Computed values

Co3Fe2O5(OH)5 (space group P1) by r2SCAN+rVV10 => mean atomic volume 8.2 A^3/atom
NiSi3P4 (space group I-42m), -4.5% biaxial strain in the (001) plane, other dimensions held by PET-OMat-S+D3(BJ) (machine-learned potential) => strain energy 58.86 meV/atom, mean in-plane normal stress in the tension-positive convention -13.53 GPa
Cs2KNaTe2 (space group Cmcm), element: Cs by PBEsol, harmonic => Cs RMS thermal displacement per Cartesian direction at 298 K from PBEsol 0.187 angstrom
InGa2PAs2 (space group I-4m2) by PET-OMat-S (machine-learned potential) => Hill shear modulus 33.68 GPa, Hill Young's modulus EH 85.02 GPa, elastic tensor component C11 109.9 GPa, elastic tensor component C12 23.34 GPa, elastic tensor component C13 44.52 GPa, elastic tensor component C33 91.64 GPa
RbTlCr2O8 (space group C2/m) by r2SCAN+rVV10 => magnetic moment per atom 0.00 μB per atom
Li2BeTiO4 (space group Pc) by DFT (r2SCAN) => mean atomic volume 9.7 A^3/atom
Mn7CrO12 (space group C2/c) by r2SCAN+U => mean atomic volume 10.5 A^3/atom
ordered ZnSe0.5Te0.5 (space group P-4m2), uniaxial strain ε = +2% along [001] by DFT (PBEsol) => lowest ω_opt(Γ) (< 0 if imaginary) 60.71 1/cm, average lattice thermal conductivity at 300 K 12.08 W/mK, lattice thermal conductivity κ⊥ (normal to c) at 300 K 12.18 W/mK, c-axis lattice thermal conductivity at 300 K 11.88 W/mK, orientation-averaged phonon thermal conductivity at 300 K for isotopically pure material 12.54 W/mK
TeOF2 (space group P41) by hybrid DFT (HSE06) => calculated smallest direct gap 5.98 eV
RbFeZnP2 (space group Cccm) by DFT (r2SCAN) => max. atomic moment 2.90 μB, μ0M 0.00 T, FM stabilisation energy against the most favourable competing order -414.8 meV per magnetic atom
CsCaBi (space group P-62m) by r2SCAN+rVV10 => mean atomic volume 42.2 A^3/atom
BaSr3Sb2O (space group I4mm) by DFT (r2SCAN) => theoretical density 4.87 g/cc, E_coh 4.04 eV per atom
KBi2O3I (space group R3m) by r2SCAN+rVV10 => magnetic moment per atom 0.00 μB per atom
Gd2HgO4 (space group C2/m) by DFT (r2SCAN) => theoretical density 8.87 g/cc, energy above the lowest-energy combination of other phases -37 meV/atom, E_coh 5.65 eV per atom
NaAsTe2 (space group Cc) by DFT (r2SCAN) => theoretical density 4.47 g/cc, energy above the lowest-energy combination of other phases 17 meV/atom, E_coh 2.56 eV per atom
ZnCdSn2O6 (space group R3) by DFT (PBEsol) => length of lattice vector a 5.409 angstrom, unit-cell edge length c 14.39 angstrom
PdGeTeO6 (space group P-31c) by DFT (r2SCAN) => theoretical density 6.50 g/cc, energy above the lowest-energy combination of other phases 30 meV/atom, E_coh 4.15 eV per atom
SbBr4Cl (space group Cmcm) by r2SCAN+D4 => theoretical density 3.66 g/cc, energy above the lowest-energy combination of other phases 35 meV/atom
BiMnTe2I (space group R3m) by r2SCAN+rVV10 => mean atomic volume 32.7 A^3/atom
ZnIr2S4 (space group Fd-3m) by r2SCAN+rVV10 => magnetic moment per atom 0.00 μB per atom
Cu2B3S4 (space group P-3m1) by DFT (PBE) => formation energy per atom -0.18 eV per atom
Ba2CaWO6 (space group I4/m), species: CO2 by DFT (r2SCAN) => energy release (−ΔE) on reactive uptake of CO2 1.63 eV per molecule, gravimetric CO2 uptake in the first step 14.8 %
TaBeB (space group P-6m2) by DFT (PBEsol) => magnetic moment per atom 0.00 μB per atom
Lu2TaO4(AsO4) (space group P2/c) by DFT (r2SCAN) => theoretical density 8.69 g/cc, energy above the lowest-energy combination of other phases 14 meV/atom, E_coh 6.51 eV per atom